{"formula": "Li2BaSiTe4", "sg": "I-42m", "xc": "HSE06+D3", "unit cell volume [Å³]": 467.2, "number of formula units Z": 2}
{"formula": "tungsten trioxide", "sg": "Pm-3m", "xc": "LAK", "unit cell volume (4 atoms) [Å³]": 55.71, "volume per atom [Å³]": 13.93}
{"formula": "ZrLiRbS3", "sg": "Cmcm", "xc": "r²SCAN", "unit cell volume [Å³]": 556.3, "number of formula units Z": 4, "volume per atom [Å³]": 23.18}
{"formula": "Li2P2S6", "sg": "C2/m", "xc": "r2SCAN+D4", "unit cell volume (20 atoms) [Å³]": 410.8, "volume per atom [Å³]": 20.54}
{"formula": "Th3La2O9", "sg": "P-3m1", "xc": "PBE", "unit cell volume (14 atoms) [Å³]": 216.0}
{"formula": "Cr2TaC", "sg": "Cmmm", "xc": "PBEsol", "unit cell volume (Z = 2) [Å³]": 92.80}
{"formula": "KLuSe2", "sg": "P-3m1", "xc": "HSE06", "unit cell volume [Å³]": 114.2, "number of formula units Z": 1}
{"formula": "NiIr2Ba", "sg": "R3m", "xc": "LDA", "unit cell volume (hexagonal axes) [Å³]": 253.6, "number of formula units Z": 3}
{"formula": "Rh3Ru3Ge8", "sg": "C2", "xc": "LDA", "unit cell volume [Å³]": 425.9, "number of formula units Z": 2}
{"formula": "GaAu2CoSc4", "sg": "R-3m", "xc": "r²SCAN", "unit cell volume (hexagonal axes) [Å³]": 437.0, "number of atoms in the cell": 24}
{"formula": "TiLi3CsS4", "sg": "P-1", "xc": "HSEsol", "unit cell volume (Z = 4) [Å³]": 801.0}
{"formula": "AgLi2", "sg": "P6/mmm", "xc": "PBEsol", "unit cell volume [Å³]": 46.83, "number of formula units Z": 1}
{"formula": "Bi2GaIn", "sg": "R-3m", "xc": "WC", "unit cell volume (hexagonal axes, 12 atoms) [Å³]": 337.9}
{"formula": "Al2Ga2AsSb3", "sg": "R3m", "xc": "PET-OMat-S (machine-learned potential)", "unit cell volume (hexagonal axes) [Å³]": 681.7, "number of formula units Z": 3}
{"formula": "Pb4Se2STe", "sg": "Cm", "xc": "PBEsol", "unit cell volume [Å³]": 461.7, "number of formula units Z": 2}
{"formula": "strontium thiocyanate", "sg": "C2/c", "xc": "r²SCAN", "unit cell volume (Z = 4) [Å³]": 538.2}
{"formula": "ZnAgLa2Sb4", "sg": "P-4m2", "xc": "PBE", "unit cell volume [Å³]": 213.4, "number of atoms in the cell": 8}
{"formula": "Hg2Mg3O5", "sg": "I4/mmm", "xc": "PET-OMAD-S (machine-learned potential)", "unit cell volume [Å³]": 233.9, "number of atoms in the cell": 20}
{"formula": "Ga2Nb", "sg": "P6_222", "xc": "PBE", "unit cell volume [Å³]": 152.9, "number of atoms in the cell": 9}
{"formula": "NaI", "sg": "Pm-3m", "xc": "LDA", "unit cell volume (Z = 1) [Å³]": 59.94}
{"formula": "AgCaAsO4", "sg": "Cmcm", "xc": "r2SCAN+D3(BJ)", "unit cell volume (Z = 4) [Å³]": 383.0, "volume per atom [Å³]": 13.68}
{"formula": "TiIrBr6", "sg": "C2", "xc": "PET-OMat-S+D3(BJ) (machine-learned potential)", "unit cell volume (Z = 2) [Å³]": 425.8}
{"formula": "AlGaPbS4", "sg": "P4/nbm", "xc": "CAM-B3LYP", "unit cell volume [Å³]": 339.3, "number of atoms in the cell": 14, "volume per atom [Å³]": 24.24}
{"formula": "niobium", "xc": "TPSS", "unit cell volume (2 atoms) [Å³]": 35.72}
{"formula": "BaLaAl2O6", "sg": "Fm-3m", "xc": "LDA", "unit cell volume [Å³]": 440.7, "number of atoms in the cell": 40, "volume per atom [Å³]": 11.02}
{"formula": "Nb6Al2MgC3", "sg": "Cc", "xc": "PBEsol", "unit cell volume (Z = 4) [Å³]": 705.1}
{"formula": "Ru4Co2Ge2Si", "sg": "Amm2", "xc": "HISS", "unit cell volume (Z = 2) [Å³]": 239.0, "volume per atom [Å³]": 13.28}
{"formula": "AlYScN3", "sg": "Cc", "xc": "PBE", "unit cell volume [Å³]": 333.7, "number of atoms in the cell": 24}
{"formula": "Rh9TiTa2", "sg": "P-3m1", "xc": "r²SCAN", "unit cell volume [Å³]": 171.2, "number of atoms in the cell": 12}
{"formula": "PbGe6Si", "sg": "P3m1", "xc": "r²SCAN", "unit cell volume [Å³]": 195.8, "number of formula units Z": 1, "volume per atom [Å³]": 24.47}
{"formula": "SnTiSr2O6", "sg": "Fm-3m", "xc": "PET-MAD-S 1.6+D3(BJ) (machine-learned potential)", "unit cell volume (40 atoms) [Å³]": 502.3}
{"formula": "La4PdO7", "sg": "C2/m", "xc": "r²SCAN", "unit cell volume (Z = 2) [Å³]": 371.3}